formula & theory & remark & result \\
\hline
YZn(111) (Pm$\bar{3}$m) with an Au(111) (Fm$\bar{3}$m) overlayer & r2SCAN+rVV10 & - & work of separation 3.16 J/m²; shortest distance across 2.64 Å; contact potential 2.72 eV \\
AlN(10$\bar{1}$0) (P6$_{3}$mc) with a NbB(010) (Cmcm) overlayer & r2SCAN+rVV10 & this method failed a lab check: work of separation & work of separation 2.85 J/m² \\
W(110) on Mo5Si3(101) (W5Si3 structure) & r2SCAN+rVV10 & - & work of separation 5.03 J/m²; work of adhesion (at most twice the metal's surface energy) 5.03 J/m²; contact angle 73 degrees; spacing 2.05 Å \\
TiS$_{2}$(0001) (P$\bar{3}$m1) with an AlGaAs$_{2}$(001) (P$\bar{4}$m2) [zincblende (100)] overlayer & r2SCAN+rVV10 & - & work of separation 0.37 J/m²; shortest distance across 2.41 Å; interface dipole -0.76 eV \\
InGaAs$_{2}$(100) (P$\bar{4}$m2) [zincblende (110)] with a BaTiO$_{3}$(11$\bar{2}$0) (R3m) overlayer & r2SCAN+rVV10 & - & work of separation 1.08 J/m²; shortest distance across 1.97 Å; interface dipole -2.18 eV \\
PbSe(100) (Fm$\bar{3}$m) with a Ba$_{2}$ZrS$_{4}$(001) (I4/mmm) overlayer & r2SCAN+rVV10 & - & work of separation 0.48 J/m²; shortest distance across 3.03 Å; interface dipole -1.03 eV \\
CaCrO$_{4}$(101) (I4$_{1}$/amd) with a LiF(100) (Fm$\bar{3}$m) overlayer & r2SCAN+rVV10 & - & work of separation 0.468 J/m²; shortest distance across 2.19 Å; interface dipole 0.00777 eV \\
Ru(0001) (P6$_{3}$/mmc) with an YPt$_{2}$(111) (Fd$\bar{3}$m) overlayer & r2SCAN+rVV10 & - & work of separation 4.23 J/m²; shortest distance across 2.72 Å; contact potential -0.206 eV \\
BeS(110) (F$\bar{4}$3m) with a CuGaSe$_{2}$(101) (I$\bar{4}$2d) overlayer & r2SCAN+rVV10 & - & work of separation 0.226 J/m²; shortest distance across 2.21 Å; interface dipole -0.00611 eV \\
SiTe$_{2}$(10$\bar{1}$0) (P$\bar{3}$m1) with a W$_{5}$Si$_{3}$(110) (I4/mcm) overlayer & r2SCAN+rVV10 & - & work of separation 2.49 J/m²; shortest distance across 2.49 Å; contact potential 0.29 eV \\
CuBS$_{2}$(110) (I$\bar{4}$2d) with a RuO$_{2}$(101) (P4$_{2}$/mnm) overlayer & r2SCAN+rVV10 & this method failed a lab check: work of separation & work of separation 1.56 J/m² \\
R-3m Sb2Te3(0001) on F-43m InAs(111)A & r2SCAN+rVV10 & - & work of separation 0.401 J/m²; shortest distance across 3.15 Å \\
F-43m InP(110) on P4mm BaTiO3(100) & r2SCAN+rVV10 & - & work of separation 0.751 J/m²; shortest distance across 2.25 Å; interface dipole 0.118 eV \\
Ti$_{8}$Se$_{3}$(001) (C2/m) with a PrH$_{2}$(110) (Fm$\bar{3}$m) overlayer & r2SCAN+rVV10 & - & work of separation 1.57 J/m²; shortest distance across 1.91 Å; contact potential -1.83 eV \\
CuAl(001) (C2/m) with a TbAs(100) (Fm$\bar{3}$m) overlayer & r2SCAN+rVV10 & - & work of separation 1.73 J/m²; shortest distance across 2.53 Å; contact potential -0.518 eV \\
Fm-3m Au(110) on F-43m SiGe(110) & r2SCAN+rVV10 & this method failed a lab check: work of separation & work of separation 2.22 J/m² \\
PbTe(100) (Fm$\bar{3}$m) with a Nd$_{2}$O$_{3}$(0001) (P$\bar{3}$m1) overlayer & r2SCAN+rVV10 & - & work of separation 0.587 J/m²; shortest distance across 2.41 Å; interface dipole -0.387 eV \\
SrRuO$_{3}$(010) (Pnma) with an YSi$_{2}$(10$\bar{1}$0) (P6/mmm) overlayer & r2SCAN+rVV10 & - & work of separation 3.28 J/m²; shortest distance across 1.73 Å; contact potential -0.263 eV \\
P21/m V2O5(001) on Fm-3m LiCl(100) & r2SCAN+rVV10 & - & work of separation 0.22 J/m²; shortest distance across 2.11 Å; interface dipole 0.15 eV \\
ZnGeO$_{3}$(0001) (R$\bar{3}$) with a BaMg$_{2}$P$_{2}$(0001) (P$\bar{3}$m1) overlayer & r2SCAN+rVV10 & - & work of separation 1.43 J/m²; shortest distance across 2.11 Å; interface dipole -0.0364 eV \\
Sr$_{3}$P$_{2}$O$_{8}$(0001) (R$\bar{3}$m) with a LaRh$_{2}$(111) (Fd$\bar{3}$m) overlayer & r2SCAN+rVV10 & this method failed a lab check: work of separation & work of separation 1.45 J/m² \\
Pm-3n V3Sn(100) on R-3c InF3(10-14) & r2SCAN+rVV10 & this method failed a lab check: work of separation & work of separation 2.53 J/m² \\
Ge$_{4}$As$_{2}$Te$_{7}$(0001) (R$\bar{3}$m) with a WC(10$\bar{1}$0) (P$\bar{6}$m2) overlayer & r2SCAN+rVV10 & this method failed a lab check: work of separation & work of separation 0.718 J/m² \\
YPtSb(110) (F$\bar{4}$3m) with a RhSi(110) (P2$_{1}$3) overlayer & r2SCAN+rVV10 & this method failed a lab check: work of separation & work of separation 2.47 J/m² \\
Cu$_{2}$CdSnTe$_{4}$(101) (I$\bar{4}$2m) with a Cu$_{3}$TaS$_{4}$(110) (P$\bar{4}$3m) overlayer & r2SCAN+rVV10 & - & work of separation 0.73 J/m²; shortest distance across 2.43 Å; interface dipole 0.24 eV \\
HfO$_{2}$(210) (Pca2$_{1}$) with a Cr$_{2}$AlC(0001) (P6$_{3}$/mmc) overlayer & r2SCAN+rVV10 & this method failed a lab check: work of separation & work of separation 1.82 J/m² \\
Cr$_{2}$AlC(0001) (P6$_{3}$/mmc) with a TiSi(001) (Pnma) overlayer & r2SCAN+rVV10 & - & work of separation 4.27 J/m²; shortest distance across 2.33 Å; contact potential -0.74 eV \\
Ba$_{3}$V$_{2}$O$_{8}$(0001) (R$\bar{3}$m) with an OsP$_{2}$(010) (Pnnm) overlayer & r2SCAN+rVV10 & - & work of separation 0.347 J/m²; shortest distance across 3.28 Å; interface dipole 1.02 eV \\
P63/mmc LaSeF(10-10) on F-43m ZnSe(110) & r2SCAN+rVV10 & - & work of separation 0.36 J/m²; shortest distance across 1.95 Å; interface dipole -0.65 eV \\
Al$_{3}$Sc(111) on top of Ti-terminated Ti$_{2}$AlC(0001) & r2SCAN+rVV10 & - & work of separation 3.67 J/m²; work of adhesion (at most twice the metal's surface energy) 3.00 J/m²; contact angle 0 degrees; spacing 2.46 Å \\
Zr(0001) on top of SrF$_{2}$(110) & r2SCAN+rVV10 & this method failed a lab check: a work of adhesion's change between two substrates & work of separation 0.84 J/m²; work of adhesion (at most twice the metal's surface energy) 0.84 J/m²; contact angle 125 degrees \\
Fm-3m Pt(111) on P4/mbm Nb3Si2(100), fit 3 & r2SCAN+rVV10 & - & work of separation 5.21 J/m²; shortest distance across 2.33 Å; contact potential 2.40 eV \\